{"compound": "BaIn₂TeSe₃", "space_group": "C2", "system": "-1% (100) biaxial strain", "method": "DFT (r2SCAN)", "longest distance from Ba to its first shell of neighbours [Å]": 3.572, "strain normal to the (100) plane [%]": 0.622}